Calculated properties

Calculations on Rh4InSn6 (I-42m) with r2SCAN yield an elastic constant (C11) of 185 GPa, an elastic constant (C12) of 69.5 GPa, an elastic constant (C13) of 79.4 GPa, an elastic constant (C33) of 201 GPa, an elastic constant (C44) of 55.7 GPa and an elastic constant (C66) of 20.9 GPa.
Calculations on Pd₄Cd₃ (R-3) (lattice parameters set to Pd₄In₃ values) with r2SCAN yield a computed band gap of 0.00 eV.
Calculations on CsZr₄O₄(AsO₄)₃ (P-42m) with r2SCAN yield a density of 2.77 g/cm³, an energy above competing phases of 78 meV/atom and a cohesive energy of 5.80 eV/atom.
With r2SCAN, we obtain for a dilute W solute in DyNi₂Ga₃ (P6/mmm) (remark: it replaces Ga) a heat of solution at saturation of 1.31 eV and a change of volume of 3.6 Å³ per solute atom.